First-principles data

Calculations on tetragonal TaRh2Ir (P4/mmm, tetragonal) with r²SCAN yield an energy above the convex hull of 0.0 meV per atom, a cohesive energy (E_coh) of 7.18 eV per atom, a DOS at EF of 0.39 per eV per atom, a bare Sommerfeld coefficient of 3.72 mJ/(mol K²), a mass density of 16.52 g/cm3 and a SOC-corrected formation energy of -0.691 eV per atom. Calculations on tetragonal HfNbZn2 (P4/mmm, tetragonal) with r²SCAN yield an energy above the convex hull of 52 meV per atom, a cohesive energy (E_coh) of 4.10 eV per atom, a DOS at EF of 0.51 per eV per atom, a bare Sommerfeld coefficient of 4.84 mJ/(mol K²), a mass density of 9.97 g/cm3 and a SOC-corrected formation energy of -0.166 eV per atom. With r²SCAN+rVV10, we obtain for tetragonal AsTe (I4/mmm, tetragonal) an energy above the convex hull of 114 meV per atom, a cohesive energy (E_coh) of 2.67 eV per atom, a DOS at EF of 0.31 per eV per atom, a bare Sommerfeld coefficient of 1.46 mJ/(mol K²), a mass density of 6.24 g/cm3 and a SOC-corrected formation energy of 0.110 eV per atom. Calculations on orthorhombic Pd8Au2P (Immm, orthorhombic) with r²SCAN yield an energy above the convex hull of 45 meV per atom, a cohesive energy (E_coh) of 4.12 eV per atom, a DOS at EF of 0.39 per eV per atom, a bare Sommerfeld coefficient of 10.0 mJ/(mol K²), a mass density of 12.37 g/cm3 and a SOC-corrected formation energy of -0.209 eV per atom. Calculations on monoclinic Ta3Mo7 (C2/m, monoclinic) with r²SCAN yield an energy above the convex hull of 21 meV per atom, a cohesive energy (E_coh) of 6.47 eV per atom, a DOS at EF of 0.46 per eV per atom, a bare Sommerfeld coefficient of 10.9 mJ/(mol K²), a mass density of 12.42 g/cm3 and a SOC-corrected formation energy of -0.148 eV per atom. Calculations on orthorhombic CsEuZnS3 (Cmcm, orthorhombic) with r²SCAN+rVV10 yield an energy above the convex hull of 25 meV per atom, a cohesive energy (E_coh) of 3.93 eV per atom, a DOS at EF of 0.41 per eV per atom, a bare Sommerfeld coefficient of 5.76 mJ/(mol K²) and a mass density of 4.46 g/cm3. With r²SCAN, we obtain for Sc5Ir (C2/m) an energy above the convex hull of 86 meV per atom, a cohesive energy (E_coh) of 4.92 eV per atom, a DOS at EF of 0.78 per eV per atom, a bare Sommerfeld coefficient of 11.10 mJ/(mol K²), a mass density of 5.20 g/cm3 and a SOC-corrected formation energy of -0.375 eV per atom. With r²SCAN, we obtain for tetragonal CrRh2Pd (P4/mmm, tetragonal) an energy above the convex hull of 64 meV per atom, a cohesive energy (E_coh) of 4.71 eV per atom, a DOS at EF of 0.92 per eV per atom, a bare Sommerfeld coefficient of 8.68 mJ/(mol K²) and a mass density of 10.93 g/cm3. Calculations on monoclinic CaLaAu2 (P21/m, monoclinic) with r²SCAN yield an energy above the convex hull of 0.0 meV per atom, a cohesive energy (E_coh) of 4.10 eV per atom, a DOS at EF of 0.71 per eV per atom, a bare Sommerfeld coefficient of 6.72 mJ/(mol K²), a mass density of 9.00 g/cm3 and a SOC-corrected formation energy of -0.900 eV per atom. With r²SCAN, we obtain for La4Ga2Si5 (P2/m) an energy above the convex hull of 87 meV per atom, a cohesive energy (E_coh) of 4.77 eV per atom, a DOS at EF of 0.34 per eV per atom, a bare Sommerfeld coefficient of 8.8 mJ/(mol K²) and a mass density of 5.37 g/cm3. Calculations on orthorhombic Ag2SbBr6 (Pnnm, orthorhombic) with r²SCAN+rVV10 yield an energy above the convex hull of 22 meV per atom, a cohesive energy (E_coh) of 2.48 eV per atom, a DOS at EF of 0.80 per eV per atom, a bare Sommerfeld coefficient of 17.01 mJ/(mol K²), a mass density of 5.25 g/cm3 and a SOC-corrected formation energy of -0.476 eV per atom. Calculations on La5PdIn4 (P4/mmm) with r²SCAN yield an energy above the convex hull of 48 meV per atom, a cohesive energy (E_coh) of 3.99 eV per atom, a DOS at EF of 0.72 per eV per atom, a bare Sommerfeld coefficient of 17.1 mJ/(mol K²) and a mass density of 7.08 g/cm3. Calculations on monoclinic ZrTa5C5 (C2/m, monoclinic) with r²SCAN yield an energy above the convex hull of 41 meV per atom, a cohesive energy (E_coh) of 8.34 eV per atom, a DOS at EF of 0.29 per eV per atom, a bare Sommerfeld coefficient of 7.4 mJ/(mol K²), a mass density of 13.03 g/cm3 and a SOC-corrected formation energy of -0.741 eV per atom. Calculations on hexagonal TaWSe4 (P-6m2, hexagonal) with r²SCAN+rVV10 yield an energy above the convex hull of 15 meV per atom, a cohesive energy (E_coh) of 5.35 eV per atom, a DOS at EF of 0.25 per eV per atom, a bare Sommerfeld coefficient of 3.54 mJ/(mol K²), a mass density of 8.77 g/cm3 and a SOC-corrected formation energy of -0.748 eV per atom. As measured, W0.50Ta0.50Se2 (alloy, CdCl2 type, R-3m) has a density of 8.999 g/cm³ (powder, X-ray density). With r²SCAN, we obtain for monoclinic Pd6AgAs (C2/m, monoclinic) an energy above the convex hull of 57 meV per atom, a cohesive energy (E_coh) of 3.96 eV per atom, a DOS at EF of 0.52 per eV per atom, a bare Sommerfeld coefficient of 9.76 mJ/(mol K²) and a mass density of 11.08 g/cm3. Calculations on monoclinic NaSr2OsO6 (P21/c, monoclinic) with r²SCAN yield an energy above the convex hull of 0.0 meV per atom, a cohesive energy (E_coh) of 5.16 eV per atom, a DOS at EF of 0.20 per eV per atom, a bare Sommerfeld coefficient of 4.6 mJ/(mol K²), a mass density of 6.01 g/cm3 and a SOC-corrected formation energy of -2.184 eV per atom.